## Ti2VMoN2 (space group Imm2)
LDA results
unit cell volume: 137.2 Å³
number of formula units Z: 2

## Sr2MnO3Cl (space group P4/nmm, #129)
PBEsol results
unit cell volume (14 atoms): 213.8 Å³